Computed values

[r2SCAN meta-GGA] ordered Rb0.5K0.5C in Pnma, #62: main component V_zz of the EFG tensor at Rb = -1.72 ×10²¹ V/m², electric field gradient asymmetry η at the rubidium nucleus = 0.60, magnitude of C_Q(Rb) = 5.54 MHz, frequency of the uppermost Rb NQR line = 2.93 MHz, main component V_zz of the EFG tensor at K = -1.68 ×10²¹ V/m², electric field gradient asymmetry η at the potassium nucleus = 0.74
[r2SCAN+rVV10] Cs2Li2SrBr6 in C2/m, #12: main component V_zz of the EFG tensor at Cs = -1.28 ×10²¹ V/m², electric field gradient asymmetry η at the cesium nucleus = 0.29, magnitude of C_Q(Cs) = 0.106 MHz, frequency of the uppermost Cs NQR line = 0.023 MHz, main component V_zz of the EFG tensor at Li = 0.24 ×10²¹ V/m², electric field gradient asymmetry η at the lithium nucleus = 0.07
[r2SCAN meta-GGA] CaPdAl in Imma, #74: main component V_zz of the EFG tensor at Ca = 0.54 ×10²¹ V/m², electric field gradient asymmetry η at the calcium nucleus = 0.18, magnitude of C_Q(Ca) = 0.529 MHz, frequency of the uppermost Ca NQR line = 0.113 MHz, main component V_zz of the EFG tensor at Pd = -5.76 ×10²¹ V/m², electric field gradient asymmetry η at the palladium nucleus = 0.89
[r2SCAN+rVV10] C14H8AgN3O3 in P-1: main component V_zz of the EFG tensor at Ag = 15.3 ×10²¹ V/m², electric field gradient asymmetry η at the silver nucleus = 0.98
[r2SCAN+rVV10] TlScSnCl6 in P312, #149: main component V_zz of the EFG tensor at Tl = 0.23 ×10²¹ V/m², electric field gradient asymmetry η at the thallium nucleus = 0.00, main component V_zz of the EFG tensor at Sc = -0.135 ×10²¹ V/m², electric field gradient asymmetry η at the scandium nucleus = 0.00, magnitude of C_Q(Sc) = 0.718 MHz, frequency of the uppermost Sc NQR line = 0.154 MHz
[r2SCAN+rVV10] Sr2Mg3Bi4 in Cmce, #64: main component V_zz of the EFG tensor at Sr = -0.34 ×10²¹ V/m², electric field gradient asymmetry η at the strontium nucleus = 0.57, magnitude of C_Q(Sr) = 2.53 MHz, frequency of the uppermost Sr NQR line = 0.411 MHz
[r2SCAN+U] Mn(BF4)F in C2/c: main component V_zz of the EFG tensor at Mn = -9.71 ×10²¹ V/m², electric field gradient asymmetry η at the manganese nucleus = 0.11, magnitude of C_Q(Mn) = 77.5 MHz, frequency of the uppermost Mn NQR line = 23.2 MHz, main component V_zz of the EFG tensor at B = -0.103 ×10²¹ V/m², electric field gradient asymmetry η at the boron nucleus = 0.79
[r2SCAN meta-GGA] Na5Eu4Si4O16F in I-4, #82: main component V_zz of the EFG tensor at Si = 1.27 ×10²¹ V/m², electric field gradient asymmetry η at the silicon nucleus = 0.17, main component V_zz of the EFG tensor at F = -3.33 ×10²¹ V/m², electric field gradient asymmetry η at the fluorine nucleus = 0.00
[r2SCAN+rVV10] ordered MnSe1.5S0.5 in P-3m1, #164: main component V_zz of the EFG tensor at Se = 1.54 ×10²¹ V/m², electric field gradient asymmetry η at the selenium nucleus = 0.32, main component V_zz of the EFG tensor at S = -2.08 ×10²¹ V/m², electric field gradient asymmetry η at the sulfur nucleus = 0.00, magnitude of C_Q(S) = 3.49 MHz, frequency of the uppermost S NQR line = 1.74 MHz
[r2SCAN+U] FeVF6 in R-3, #148: main component V_zz of the EFG tensor at Fe = -0.71 ×10²¹ V/m², electric field gradient asymmetry η at the iron nucleus = 0.01, main component V_zz of the EFG tensor at V = 7.95 ×10²¹ V/m², electric field gradient asymmetry η at the vanadium nucleus = 0.00, magnitude of C_Q(V) = 9.99 MHz, frequency of the uppermost V NQR line = 2.14 MHz
[r2SCAN meta-GGA] RaHfTeO6 in P-31c: main component V_zz of the EFG tensor at Ra = -20.8 ×10²¹ V/m², electric field gradient asymmetry η at the radium nucleus = 0.00, main component V_zz of the EFG tensor at Hf = 15.3 ×10²¹ V/m², electric field gradient asymmetry η at the hafnium nucleus = 0.00, magnitude of C_Q(Hf) = 1250 MHz, frequency of the uppermost Hf NQR line = 268 MHz
[r2SCAN+U] K2FeF5 in C2/m, #12: main component V_zz of the EFG tensor at Fe = -2.28 ×10²¹ V/m², electric field gradient asymmetry η at the iron nucleus = 0.60
[r2SCAN meta-GGA] NbV2Mo6 in P-1, #2: main component V_zz of the EFG tensor at Nb = 2.40 ×10²¹ V/m², electric field gradient asymmetry η at the niobium nucleus = 0.45, magnitude of C_Q(Nb) = 18.5 MHz, frequency of the uppermost Nb NQR line = 3.04 MHz, main component V_zz of the EFG tensor at V = 0.39 ×10²¹ V/m², electric field gradient asymmetry η at the vanadium nucleus = 0.47
[r2SCAN+rVV10] K2Np2Se5 in Cmce, #64: main component V_zz of the EFG tensor at K = -1.64 ×10²¹ V/m², electric field gradient asymmetry η at the potassium nucleus = 0.68, magnitude of C_Q(K) = 2.38 MHz, frequency of the uppermost K NQR line = 1.28 MHz
[r2SCAN meta-GGA] Li2Sn(OH)6·2H2O in P21/c, #14: main component V_zz of the EFG tensor at Li = 0.075 ×10²¹ V/m², electric field gradient asymmetry η at the lithium nucleus = 0.94, magnitude of C_Q(Li) = 0.072 MHz, frequency of the uppermost Li NQR line = 0.041 MHz, main component V_zz of the EFG tensor at Sn = 3.53 ×10²¹ V/m², electric field gradient asymmetry η at the tin nucleus = 0.55
[r2SCAN meta-GGA] CaZn10In in Pmmm, #47: main component V_zz of the EFG tensor at Ca = -0.59 ×10²¹ V/m², electric field gradient asymmetry η at the calcium nucleus = 0.87, magnitude of C_Q(Ca) = 0.584 MHz, frequency of the uppermost Ca NQR line = 0.115 MHz, main component V_zz of the EFG tensor at In = 6.79 ×10²¹ V/m², electric field gradient asymmetry η at the indium nucleus = 0.62
[r2SCAN meta-GGA] LaAu2InSn in P4/nmm, #129: main component V_zz of the EFG tensor at La = 4.86 ×10²¹ V/m², electric field gradient asymmetry η at the lanthanum nucleus = 0.00, magnitude of C_Q(La) = 24.2 MHz, frequency of the uppermost La NQR line = 5.18 MHz, main component V_zz of the EFG tensor at In = -5.31 ×10²¹ V/m², electric field gradient asymmetry η at the indium nucleus = 0.00
[r2SCAN meta-GGA] Ni2Pt4Cu3 in C2/m: main component V_zz of the EFG tensor at Ni = 3.94 ×10²¹ V/m², electric field gradient asymmetry η at the nickel nucleus = 0.31, magnitude of C_Q(Ni) = 15.4 MHz, frequency of the uppermost Ni NQR line = 7.83 MHz
[r2SCAN+U] Mn2Fe3Sb(PO4)6 in R3, #146: main component V_zz of the EFG tensor at Sb = -0.084 ×10²¹ V/m², electric field gradient asymmetry η at the antimony nucleus = 0.00, magnitude of C_Q(Sb) = 1.10 MHz, frequency of the uppermost Sb NQR line = 0.331 MHz
[r2SCAN meta-GGA] Hf4FeCo2 in R-3m, #166: main component V_zz of the EFG tensor at Fe = 0.39 ×10²¹ V/m², electric field gradient asymmetry η at the iron nucleus = 0.26, main component V_zz of the EFG tensor at Co = 0.58 ×10²¹ V/m², electric field gradient asymmetry η at the cobalt nucleus = 0.76, magnitude of C_Q(Co) = 5.89 MHz, frequency of the uppermost Co NQR line = 1.18 MHz
[r2SCAN meta-GGA] cobalt triphosphide in Im-3, #204: main component V_zz of the EFG tensor at Co = -3.45 ×10²¹ V/m², electric field gradient asymmetry η at the cobalt nucleus = 0.00, magnitude of C_Q(Co) = 35.1 MHz, frequency of the uppermost Co NQR line = 7.52 MHz, main component V_zz of the EFG tensor at P = -5.71 ×10²¹ V/m², electric field gradient asymmetry η at the phosphorus nucleus = 0.73
[r2SCAN meta-GGA] Ba8Au2S in C2/m, #12: main component V_zz of the EFG tensor at S = -0.94 ×10²¹ V/m², magnitude of C_Q(S) = 1.58 MHz, frequency of the uppermost S NQR line = 0.803 MHz
[r2SCAN+rVV10] C6H12MgO14P2 in P-1, #2: main component V_zz of the EFG tensor at Mg = 1.03 ×10²¹ V/m², electric field gradient asymmetry η at the magnesium nucleus = 0.47, magnitude of C_Q(Mg) = 4.95 MHz, frequency of the uppermost Mg NQR line = 1.43 MHz, main component V_zz of the EFG tensor at P = -5.52 ×10²¹ V/m², electric field gradient asymmetry η at the phosphorus nucleus = 0.89
[r2SCAN+U] Ag3PuI2Cl6 in C2/m, #12: main component V_zz of the EFG tensor at I = -44.7 ×10²¹ V/m², electric field gradient asymmetry η at the iodine nucleus = 0.42, magnitude of C_Q(I) = 744 MHz, frequency of the uppermost I NQR line = 216 MHz
[r2SCAN+rVV10] Ba2BSe4 in P21/m, #11: main component V_zz of the EFG tensor at B = 0.67 ×10²¹ V/m², electric field gradient asymmetry η at the boron nucleus = 0.69, magnitude of C_Q(B) = 0.654 MHz, frequency of the uppermost B NQR line = 0.352 MHz
[r2SCAN meta-GGA] Hf6MnGe2 in P-62m, #189: main component V_zz of the EFG tensor at Mn = 3.34 ×10²¹ V/m², electric field gradient asymmetry η at the manganese nucleus = 0.00, magnitude of C_Q(Mn) = 26.6 MHz, frequency of the uppermost Mn NQR line = 7.99 MHz, main component V_zz of the EFG tensor at Ge = 2.69 ×10²¹ V/m², electric field gradient asymmetry η at the germanium nucleus = 0.00
[r2SCAN+rVV10] Ge4As2Te7 in R-3m, #166: main component V_zz of the EFG tensor at As = -1.24 ×10²¹ V/m², electric field gradient asymmetry η at the arsenic nucleus = 0.00, magnitude of C_Q(As) = 9.34 MHz, frequency of the uppermost As NQR line = 4.67 MHz
[r2SCAN+rVV10] BiAsSe3 in P21/m: main component V_zz of the EFG tensor at Bi = -10.2 ×10²¹ V/m², electric field gradient asymmetry η at the bismuth nucleus = 0.07, magnitude of C_Q(Bi) = 104 MHz, frequency of the uppermost Bi NQR line = 17.3 MHz, main component V_zz of the EFG tensor at As = -9.92 ×10²¹ V/m², electric field gradient asymmetry η at the arsenic nucleus = 0.44
[r2SCAN meta-GGA] Sc8CO3S3 in R-3m, #166: main component V_zz of the EFG tensor at S = 2.51 ×10²¹ V/m², electric field gradient asymmetry η at the sulfur nucleus = 0.97, magnitude of C_Q(S) = 4.22 MHz, frequency of the uppermost S NQR line = 2.42 MHz
[r2SCAN meta-GGA] Y10Ga3Si3 in P-62m, #189: main component V_zz of the EFG tensor at Ga = 7.98 ×10²¹ V/m², electric field gradient asymmetry η at the gallium nucleus = 0.01, magnitude of C_Q(Ga) = 33.0 MHz, frequency of the uppermost Ga NQR line = 16.5 MHz, main component V_zz of the EFG tensor at Si = 3.37 ×10²¹ V/m², electric field gradient asymmetry η at the silicon nucleus = 0.23
[r2SCAN+U] UGeCl6 in R-3: main component V_zz of the EFG tensor at Ge = -0.112 ×10²¹ V/m², electric field gradient asymmetry η at the germanium nucleus = 0.00, magnitude of C_Q(Ge) = 0.530 MHz, frequency of the uppermost Ge NQR line = 0.088 MHz, main component V_zz of the EFG tensor at Cl = 8.89 ×10²¹ V/m², electric field gradient asymmetry η at the chlorine nucleus = 0.35
[r2SCAN meta-GGA] Ca3RhSi3 in Cmcm: main component V_zz of the EFG tensor at Rh = 6.84 ×10²¹ V/m², electric field gradient asymmetry η at the rhodium nucleus = 0.50